DFT results

r2SCAN+rVV10 run on beta-AuSe finished: O2 uptake by weight in the first reaction step = 11.6 %
r²SCAN run on Pd3Se2S4 (P-1) finished: O2 uptake by weight in the first reaction step = 10.6 %